DFT results

Formula, Space group, System, Method, Remark, Result
PbAgLa, "P63mc, No. 186", "(11-20) slab, 9.7 Å film", DFT (LDA), -, work function φ 3.7 eV
ABW-type AlRbSiO4, -, "Rb vacancy defect (VRb), in the growth that favours it most", r2SCAN with HSE06 band edges, further charges may be stable, defect formation enthalpy with the Fermi energy at midgap 0.37 eV
ZrCdLi2F8, "I-4, No. 82", -, DFT-r2SCAN, -, rms thermal displacement of F atoms parallel to c at 298 K 0.109 angstrom; u_rms of F perpendicular to c at 298 K 0.113 angstrom
Mg2YSi2, "P4/mmm, No. 123", -, DFT-r2SCAN, -, interband imaginary permittivity ε″ at 3 eV 17; interband imaginary permittivity ε″ at 5 eV 9.0